With Boltzmann equation in PBEsol, we obtain for CaAg2Te2 [P-3m1] (temperature: 300) a phonon ⟨Γ/ω⟩ at 300 K (PBEsol, BTE) of 21.13 %.